At the r²SCAN level, Mg2PdIn2 (space group P4mm) (wavelength: 633, thickness: 10) shows a yellowness b* of 1, a chroma C* of 1, a share of sunlight that a flat surface absorbs of 15 %, a transmittance of daylight through a film 10 nm thick of 19 %, a width of the hyperbolic range of photon energy of 0.00 eV and a contrast of the reflectance between polarisations at 633 nm of 1 points. According to GGA-PBEsol, Mg3Ag12Hg3Ga2 (space group R32) (wavelength: 633, thickness: 10) has a yellowness b* of 2, a chroma C* of 2, a share of sunlight that a flat surface absorbs of 21 %, a transmittance of daylight through a film 10 nm thick of 22 %, a width of the hyperbolic range of photon energy of 0.00 eV and a contrast of the reflectance between polarisations at 633 nm of 7 points. According to GGA-PBEsol, CuZnGe (space group F-43m) (wavelength: 633, thickness: 10) has a yellowness b* of -17, a chroma C* of 18, a share of sunlight that a flat surface absorbs of 28 %, a transmittance of daylight through a film 10 nm thick of 17 %, a width of the hyperbolic range of photon energy of 0.00 eV and a contrast of the reflectance between polarisations at 633 nm of 0 points. At the GGA-PBEsol level, BaCu2Zn (space group R-3m) (wavelength: 555, thickness: 10) shows a yellowness b* of 5, a chroma C* of 6, a share of sunlight that a flat surface absorbs of 36 %, a transmittance of daylight through a film 10 nm thick of 40 %, a width of the hyperbolic range of photon energy of 0.00 eV and a contrast of the reflectance between polarisations at 555 nm of 23 points. At the r2SCAN+rVV10 level, Ba2In13BiTe2 (space group Cmcm) (wavelength: 633, thickness: 10) shows a yellowness b* of 2, a chroma C* of 3, a share of sunlight that a flat surface absorbs of 17 %, a transmittance of daylight through a film 10 nm thick of 25 %, a width of the hyperbolic range of photon energy of 0.17 eV and a contrast of the reflectance between polarisations at 633 nm of 10 points. At the GGA-PBEsol level, YAlSi3 (space group Imma) (wavelength: 300, thickness: 10) shows a yellowness b* of 2, a chroma C* of 2, a share of sunlight that a flat surface absorbs of 24 %, a transmittance of daylight through a film 10 nm thick of 13 %, a width of the hyperbolic range of photon energy of 0.00 eV and a contrast of the reflectance between polarisations at 300 nm of 9 points. At the GGA-PBEsol level, ZrCuP (space group Pnma) (wavelength: 633, thickness: 10) shows a yellowness b* of 5, a chroma C* of 5, a share of sunlight that a flat surface absorbs of 47 %, a transmittance of daylight through a film 10 nm thick of 27 %, a width of the hyperbolic range of photon energy of 0.00 eV and a contrast of the reflectance between polarisations at 633 nm of 7 points. According to GGA-PBEsol, SrCd4 (space group I4/mmm) (wavelength: 300, thickness: 10) has a yellowness b* of 9, a chroma C* of 16, a share of sunlight that a flat surface absorbs of 27 %, a transmittance of daylight through a film 10 nm thick of 47 %, a width of the hyperbolic range of photon energy of 0.00 eV and a contrast of the reflectance between polarisations at 300 nm of 4 points.